DFT results

We ran PBEsol+DMFT on LaCo<sub>2</sub>SnSi (I4mm) and found that its γ is 10.435 mJ/(mol K²). We ran r2SCAN+rVV10 on RbPaTe<sub>2</sub> (R-3m) and found that its energy above hull (E<sub>hull</sub>) is 14 meV/atom, its cohesive energy of the solid is 4.32 eV per atom, its electronic density of states at the Fermi level N(E<sub>F</sub>) is 0.39 per eV per atom, its bare Sommerfeld coefficient is 3.72 mJ/(mol K²), its density ρ is 6.40 g/cm³ and its E<sub>form</sub> (SOC) is -1.128 eV per atom. We ran DFT (r2SCAN) on YIr2Al9 (I41/amd) and found that its energy above hull (E<sub>hull</sub>) is 78 meV/atom, its cohesive energy of the solid is 4.82 eV per atom, its electronic density of states at the Fermi level N(E<sub>F</sub>) is 0.35 per eV per atom, its bare Sommerfeld coefficient is 10.0 mJ/(mol K²), its density ρ is 6.07 g/cm³ and its E<sub>form</sub> (SOC) is -0.591 eV per atom. We ran r2SCAN+rVV10 on Ga2BiAs (P-4m2) and found that its energy above hull (E<sub>hull</sub>) is 68 meV/atom, its cohesive energy of the solid is 3.07 eV per atom, its electronic density of states at the Fermi level N(E<sub>F</sub>) is 0.007 per eV per atom, its bare Sommerfeld coefficient is 0.068 mJ/(mol K²), its density ρ is 6.57 g/cm³ and its E<sub>form</sub> (SOC) is -0.136 eV per atom. When BaSrAg<sub>2</sub>O<sub>4</sub> (I4/mmm) is calculated with DFT (r2SCAN), the energy above hull (E<sub>hull</sub>) is 17 meV/atom, the cohesive energy of the solid is 4.24 eV per atom, the electronic density of states at the Fermi level N(E<sub>F</sub>) is 0.15 per eV per atom, the bare Sommerfeld coefficient is 2.72 mJ/(mol K²) and the density ρ is 6.61 g/cm³. We ran DFT (r2SCAN) on La4Au5Ge2 (P2/m) and found that its energy above hull (E<sub>hull</sub>) is 98 meV/atom, its cohesive energy of the solid is 4.53 eV per atom, its electronic density of states at the Fermi level N(E<sub>F</sub>) is 0.57 per eV per atom, its bare Sommerfeld coefficient is 14.9 mJ/(mol K²), its density ρ is 10.17 g/cm³ and its E<sub>form</sub> (SOC) is -0.856 eV per atom. When ScMn6Ge6 (P6/mmm) is calculated with DFT (r2SCAN), the phonon entropy S<sub>ph</sub>(50 K) is 20 J/(mol K), the phonon entropy S<sub>ph</sub>(100 K) is 96 J/(mol K), the phonon entropy S<sub>ph</sub>(200 K) is 254 J/(mol K), the phonon entropy S<sub>ph</sub>(298 K) is 368 J/(mol K), the phonon entropy S<sub>ph</sub>(600 K) is 584 J/(mol K) and the phonon entropy S<sub>ph</sub>(1000 K) is 748 J/(mol K). When GaAl<sub>2</sub>N<sub>3</sub> (Cm) is calculated with r2SCAN, harmonic, the ratio of the frequencies just above and just below the lowest phonon gap in r2SCAN (1 for a gapless spectrum) is 1.05, the r2SCAN ZPE is 91.8 meV/atom and the r2SCAN vibrational entropy at 298 K is 71.4 J/(mol K). We ran r2SCAN+rVV10 on Sr<sub>4</sub>BiP<sub>2</sub> (I-42d) and found that its energy above hull (E<sub>hull</sub>) is 96 meV/atom, its cohesive energy of the solid is 3.64 eV per atom, its electronic density of states at the Fermi level N(E<sub>F</sub>) is 0.82 per eV per atom, its bare Sommerfeld coefficient is 13.58 mJ/(mol K²), its density ρ is 4.77 g/cm³ and its E<sub>form</sub> (SOC) is -1.161 eV per atom. We ran PET-MAD, harmonic, at constant volume, on a structure that the potential relaxed and DFT didn't on Ta4N (C2/m) and found that its lattice specific heat C<sub>v</sub> at 298 K (harmonic phonons, ML potential) is 110.5 J/(mol K). Measurements on InS (Pnnm) find a standard entropy of 16.5 cal/(mol K) (298 K). When InS (Pnnm) is calculated with DFT (r2SCAN), the phonon entropy S<sub>ph</sub>(50 K) is 10.4 J/(mol K), the phonon entropy S<sub>ph</sub>(100 K) is 26.2 J/(mol K), the phonon entropy S<sub>ph</sub>(200 K) is 51.8 J/(mol K), the phonon entropy S<sub>ph</sub>(298 K) is 69.6 J/(mol K), the phonon entropy S<sub>ph</sub>(600 K) is 103.0 J/(mol K) and the phonon entropy S<sub>ph</sub>(1000 K) is 128.2 J/(mol K). We ran DFT (r2SCAN) on CuAsSe (Pbcn) and found that its heat capacity at 50 K and constant volume is 25.2 J/(mol K), its heat capacity at 100 K and constant volume is 50.1 J/(mol K), its heat capacity at 200 K and constant volume is 66.9 J/(mol K), its heat capacity at 298 K and constant volume is 71.1 J/(mol K), its heat capacity at 600 K and constant volume is 73.8 J/(mol K) and its heat capacity at 1000 K and constant volume is 74.4 J/(mol K). We ran r2SCAN, harmonic, at constant volume on YSiH (Cmcm) and found that its C<sub>v</sub> (r2SCAN, harmonic, T = 298 K) is 51.0 J/(mol K). When CaPd<sub>2</sub>Sn<sub>2</sub> (I4/mmm) is calculated with PBEsol+DMFT, the γ is 6.000 mJ/(mol K²). When Ru2AlSi (Fm-3m) is calculated with PBEsol+DMFT, the γ is 4.064 mJ/(mol K²). We ran DFT (r2SCAN) on Ca<sub>3</sub>LaCo<sub>8</sub>P<sub>8</sub> (P4/mmm) and found that its energy above hull (E<sub>hull</sub>) is 1 meV/atom, its cohesive energy of the solid is 4.65 eV per atom, its electronic density of states at the Fermi level N(E<sub>F</sub>) is 0.50 per eV per atom, its bare Sommerfeld coefficient is 23.8 mJ/(mol K²) and its density ρ is 5.60 g/cm³.